Simulation summary

- B1 zinc oxide (ZnO): r²SCAN, harmonic ratio of the lowest phonon gap's upper edge to its lower (1 if there is no gap) by r2SCAN 1, zero-point energy by r2SCAN 50.1 meV per atom, vibrational entropy at 298 K by r2SCAN 46.8 J/(mol K); vs experimental value: ZnO (zincite, P63mc): standard entropy = 43.64 J/(mol K) (298 K)
- K₂ZnTe₂ (space group #72): r²SCAN+rVV10, harmonic top of the phonon spectrum by r2SCAN 195 cm⁻¹, vibrational entropy at 298 K by r2SCAN 226.0 J/(mol K), most imaginary phonon (negative, or 0 if there is none) by r2SCAN 0 cm⁻¹, root-mean-square displacement of Te along one axis at 0 K by r2SCAN 0.0451 Å, mean frequency of Te's vibrations by r2SCAN 87 cm⁻¹, mean force constant of Te by r2SCAN 70 N/m
- Sr8RhPdAu2 (space group P2/m): r²SCAN energy above hull 16 meV/atom, cohesive energy 3.01 eV/atom, states at Fermi level 0.62 per eV per atom, unenhanced Sommerfeld coefficient 17.5 mJ/(mol K²), density 4.58 g/cm³, formation energy with spin-orbit coupling -0.447 eV/atom
- ThSn₂ (space group #63): r²SCAN energy above hull 0.0 meV/atom, cohesive energy 4.74 eV/atom, states at Fermi level 0.35 per eV per atom, unenhanced Sommerfeld coefficient 2.49 mJ/(mol K²), density 9.09 g/cm³, formation energy with spin-orbit coupling -0.591 eV/atom
- HfCo₅ (space group #65): PBEsol+DMFT electronic heat capacity coefficient γ 66.84 mJ/(mol K²)
- Ba2MgPtAu (space group P4/nmm): r²SCAN energy above hull 57 meV/atom, cohesive energy 3.69 eV/atom, states at Fermi level 0.62 per eV per atom, unenhanced Sommerfeld coefficient 7.30 mJ/(mol K²), density 7.21 g/cm³, formation energy with spin-orbit coupling -0.683 eV/atom
- rock-salt PbTe (space group Fm-3m): r²SCAN, quasi-harmonic to first order, at constant pressure, with the electrons' part, if any heat capacity at constant pressure at 300 K by r2SCAN 52.4 J/(mol K); vs experimental value: heat capacity = 50.5 J/(mol K) (298 K)
- PdAu₂ (space group #166), (112̄0) slab, 4.3 Å thin film: PBEsol+DMFT (remark: doubtful: the k-mesh, or the interpolation on it, may be too coarse) electronic heat capacity coefficient γ 3.621 mJ/(mol K²)
- Sc₂Cu₂In (space group #127): r²SCAN energy above hull 0.0 meV/atom, cohesive energy 4.07 eV/atom, states at Fermi level 0.69 per eV per atom, unenhanced Sommerfeld coefficient 8.10 mJ/(mol K²), density 6.16 g/cm³
- PtInSi (space group #129): r²SCAN energy above hull 0.0 meV/atom, cohesive energy 4.78 eV/atom, states at Fermi level 0.30 per eV per atom, unenhanced Sommerfeld coefficient 2.10 mJ/(mol K²), density 10.05 g/cm³, formation energy with spin-orbit coupling -0.530 eV/atom
- Ca₈NiIn₂ (space group #12): r²SCAN energy above hull 61 meV/atom, cohesive energy 2.62 eV/atom, states at Fermi level 0.65 per eV per atom, unenhanced Sommerfeld coefficient 16.7 mJ/(mol K²), density 2.92 g/cm³
- GaAl (space group P-1): r²SCAN energy above hull 92 meV/atom, cohesive energy 3.12 eV/atom, states at Fermi level 0.37 per eV per atom, unenhanced Sommerfeld coefficient 1.76 mJ/(mol K²), density 4.84 g/cm³
- Y2Sc3Ru2 (space group C2/m): r²SCAN energy above hull 52 meV/atom, cohesive energy 5.06 eV/atom, states at Fermi level 0.94 per eV per atom, unenhanced Sommerfeld coefficient 15.47 mJ/(mol K²), density 5.39 g/cm³
- Sr₃P (space group #62): r²SCAN+rVV10 energy above hull 81 meV/atom, cohesive energy 3.07 eV/atom, states at Fermi level 0.13 per eV per atom, unenhanced Sommerfeld coefficient 1.24 mJ/(mol K²), density 3.17 g/cm³
- SrAu4ZnAl2 (space group R-3m): r²SCAN energy above hull 97 meV/atom, cohesive energy 3.50 eV/atom, states at Fermi level 0.32 per eV per atom, unenhanced Sommerfeld coefficient 6.08 mJ/(mol K²), density 10.46 g/cm³, formation energy with spin-orbit coupling -0.499 eV/atom
- Ca₂NiZn₂ (space group #72): r²SCAN energy above hull 67 meV/atom, cohesive energy 2.53 eV/atom, states at Fermi level 0.40 per eV per atom, unenhanced Sommerfeld coefficient 4.75 mJ/(mol K²), density 3.78 g/cm³
- FeSn with 3 of 12 Fe atoms replaced by Co: r²SCAN (remark: it fails the test of stability) volume change on forming from the elements -7.01 %, heat of formation 0.00844 eV/atom, energy above competing phases 0.066 eV/atom
- ordered MgSe₀.₅S₀.₅ (space group #156): r²SCAN vibrational entropy (50 K) 5.8 J/(mol K), vibrational entropy (100 K) 17.8 J/(mol K), vibrational entropy (200 K) 40.4 J/(mol K), vibrational entropy (298 K) 57.4 J/(mol K), vibrational entropy (600 K) 90.4 J/(mol K), vibrational entropy (1000 K) 115.4 J/(mol K)
- YPSe₂S₂ (space group #2): r²SCAN+rVV10 vibrational entropy (50 K) 25.2 J/(mol K), vibrational entropy (100 K) 67.8 J/(mol K), vibrational entropy (200 K) 138.6 J/(mol K), vibrational entropy (298 K) 189.0 J/(mol K), vibrational entropy (600 K) 286.8 J/(mol K), vibrational entropy (1000 K) 361.8 J/(mol K)
- Mo2V2C3 (space group R3m), at 4 GPa: PBEsol+DMFT electronic heat capacity coefficient γ 11.529 mJ/(mol K²)
- TiCoPtAl (space group Pmma): PBEsol+DMFT electronic heat capacity coefficient γ 6.160 mJ/(mol K²)
- Ti₂CoPd₂Si₄ (space group #164), +1.6% axial strain in the [112̄0] direction: PBEsol+DMFT electronic heat capacity coefficient γ 20.817 mJ/(mol K²)
- Sc3ZrRu (space group C2/m): r²SCAN energy above hull 35 meV/atom, cohesive energy 5.09 eV/atom, states at Fermi level 0.69 per eV per atom, unenhanced Sommerfeld coefficient 8.15 mJ/(mol K²), density 5.05 g/cm³
- Fe₂CoB₂ (space group #127): r²SCAN, harmonic ratio of the lowest phonon gap's upper edge to its lower (1 if there is no gap) by r2SCAN 1.48, zero-point energy by r2SCAN 66.7 meV per atom, vibrational entropy at 298 K by r2SCAN 86.5 J/(mol K)